First-principles data

CrInO4F in No. 12; DFT (r2SCAN) (remark: has imaginary modes); ion-clamped dielectric constant 3.18; optical refractive index 1.78; birefringence δ 0.117; below-gap reflectance 0.079; αe 11.0 Å³ per formula unit; highest polar LO phonon frequency 1044 cm-1
NbVInC in P-3m1, (0001) surface; DFT (r2SCAN); surface energy 1.82 J m-2
Rb5UTe5 in C2/m; r2SCAN+rVV10; calculated band gap 0.64 eV
VCr2 in P21/m; DFT (r2SCAN); V/N 11.8 Å^3/atom
CdK2GeSe4 in No. 121; r2SCAN+rVV10; hull distance 0.0 meV per atom; cohesive energy 3.22 eV atom⁻¹; calculated density 4.47 g/cm3
Tl2Ta4O11 in R-3c, N on O's site; the study of a defect in HSE06 (with r2SCAN's lattice and size correction); HSE06 donor ionization energy 2.36 eV; acceptor transition level of the defect above the valence band maximum (HSE06) 0.83 eV; HSE06 depth of the defect's deepest level from the nearer band edge 0.83 eV
BeCaAsH in No. 166; DFT (r2SCAN); nearest-neighbour bond length d(Be–H) 1.51 Å; nearest-neighbour bond length d(Be–As) 2.33 Å; nearest-neighbour bond length d(Ca–H) 2.36 Å; nearest-neighbour bond length d(Ca–As) 2.88 Å
Be2SrN2 in No. 140, S_N defect; hybrid DFT (HSE06); (0/+1) charge transition level above the VBM 3.02 eV; (0/+1) charge transition level below the CBM 0.04 eV
Pd3Mg2O8 in No. 12; hybrid DFT (HSE06); ion-clamped dielectric constant 6.00; optical refractive index 2.45; birefringence δ 0.640; below-gap reflectance 0.176; αe 21.9 Å³ per formula unit
Bi2SnAs3 in No. 139; r2SCAN+rVV10; real part of the relative permittivity at 633 nm -46; imaginary relative permittivity (2nk) at 633 nm 24
P42/mnm GeO2(100) on P63/mmc MoSe2(0001); r2SCAN+rVV10 with HSE06 band edges; valence band offset Ev(film) − Ev(substrate) -3.78 eV; conduction band offset Ec(film) − Ec(substrate) -1.43 eV
Ti2WIn in P4/mmm, +3% uniaxial strain along [110]; DFT (r2SCAN); cell length a 3.333 Å; c-axis lattice parameter 6.346 Å; calculated density 9.294 g/cm3; mean nearest-neighbor separation 2.762 Å; shortest bond length from In to its first coordination sphere 2.908 Å; largest In–ligand distance in the first coordination shell 3.333 Å
ordered CsSnI0.5Cl2.5 in No. 38; r2SCAN+rVV10; conduction-band effective mass 0.26 mₑ
PbSrTe2 in No. 123; DFT (PBEsol); formation energy per atom -1.05 eV atom⁻¹
AgZrLa2 in No. 123; DFT (r2SCAN); CIE 1976 lightness 84; redness (a*) 2; CIE 1976 b* coordinate 2; C*ab 3
VH2 (vanadium dihydride) in No. 139; DFT (r2SCAN); total magnetic moment per atom 0.00 μB/atom
Mo2O3 (dimolybdenum trioxide) in No. 167; r2SCAN+U (remark: without LO-TO splitting); highest optical phonon frequency at Γ 650 cm-1
ordered CdTe0.2Se0.8 in No. 156, hole carriers; HSE06+SOC; thermopower S with 1e+18 carriers/cm³ at 300 K 332 μV K⁻¹; thermopower S with 1e+19 carriers/cm³ at 300 K 142 μV K⁻¹; thermopower S with 1e+20 carriers/cm³ at 300 K 43 μV K⁻¹
Ni2Pd3 in C2/m; DFT (r2SCAN); calculated density 10.78 g/cm3; energy relative to the most stable decomposition products 43 meV per atom; cohesive energy 4.30 eV atom⁻¹; electronic DOS g(EF) 0.75 per eV per atom
Y2ZnTe in R-3m; r2SCAN+rVV10; V/N 27.0 Å^3/atom
BiBa2O4 in No. 1, V_Ba defect, 1a (0, 0, 0), allowed μi giving the lowest defect ΔHf; r2SCAN with HSE06 band edges (remark: further charges may be stable); formation energy (EF = Eg/2) 0.77 eV
NiHf2Ge2PS (0001) in No. 164; the study of adsorption in HSE06+D4 (starting from r2SCAN's structures); adsorption energy E_ads of CO calculated using HSE06 with the D4 dispersion correction -0.10 eV
Bi (01-12)/Cu3PSe4 (110) junction; r2SCAN+rVV10; shortest interatomic distance across the interface 2.81 Å; interfacial dipole shift -0.43 eV
Al4YCa in No. 216; DFT (r2SCAN); NN Al–Al separation 2.79 Å; nearest-neighbour bond length d(Ca–Al) 3.28 Å; nearest-neighbour bond length d(Y–Al) 3.28 Å